With PBEsol, we obtain for HfTi3Zn2 [P4mm] a unit cell volume of 99.17 Å³ and a number of atoms in the cell of 6.
Calculations on CuAu-ordered CuAlSe2 [P-4m2] with PBEsol yield a unit cell volume (Z = 1) of 85.02 Å³.